Computed values

rev-vdW-DF2 run on MoSe4Ta (P-6m2, hexagonal) finished: volume of the conventional unit cell (6 atoms) = 127.9 Å³
HSE06 run on C3MoTaTi (P3m1, trigonal) finished: cell volume = 62.09 Å³, number of atoms in the cell = 6